At the r2SCAN+U level, the random-alloy phase of Ni2Si0.5Ge0.5O4 (space group Fd-3m, #227) shows a mean absolute spin magnetic moment within Ni atomic spheres of 1.70 μB and a mean absolute spin magnetic moment within O atomic spheres of 0.07 μB.

At the r2SCAN+rVV10 level, the random-alloy phase of GexV1−xS (x = 0.625) (space group Pnma, #62) shows a mean absolute spin magnetic moment within V atomic spheres of 2.40 μB.

According to r2SCAN+U, the random-alloy phase of Sr2Cr0.5Al0.5TaO6 (space group Fm-3m, #225) (remark: The cell didn't keep the structure that is given, since the atoms of one kind of site moved 0.14 Å together, so its values are those of a distorted form) has a mean absolute spin magnetic moment within Cr atomic spheres of 2.36 μB.

According to r2SCAN+U, the random-alloy phase of CoxMg1−xCrO4 (x = 0.5) (space group Cmcm, #63) has a mean absolute spin magnetic moment within Co atomic spheres of 2.58 μB.

According to r2SCAN+U, the random-alloy phase of TiV3O7 (space group P1, #1) has a mean absolute spin magnetic moment within Ti atomic spheres of 0.07 μB and a mean absolute spin magnetic moment within V atomic spheres of 1.29 μB.

At the r²SCAN level, the random-alloy phase of NixFe1−xAl (x = 0.733) (space group Pm-3m, #221) shows a mean absolute spin magnetic moment within Fe atomic spheres of 1.44 μB and a mean absolute spin magnetic moment within Ni atomic spheres of 0.05 μB.

According to r²SCAN, the random-alloy phase of LuxGd1−xTaO4 (x = 0.875) (space group P2/c, #13) has a mean absolute spin magnetic moment within Gd atomic spheres of 6.86 μB.

At the r²SCAN level, the random-alloy phase of YxRu1−xN (x = 0.967) (space group Fm-3m, #225) shows a mean absolute spin magnetic moment within Ru atomic spheres of 0.66 μB.